First-principles data

Y2Ir3PtAl4 (P-4m2), recoil-free γ-ray resonance absorption by iridium-193 by r²SCAN -> mean isomer shift against Ir metal 1.24 mm/s
La3AgSiS7 (P63), V_S, Wyckoff position 6c at (0.12, 0.59, 0.77) by DD-RSH-CAM (remark: further charges may be stable) -> transition level above valence band (+2/0) 1.88 eV, transition level below conduction band (+2/0) 1.21 eV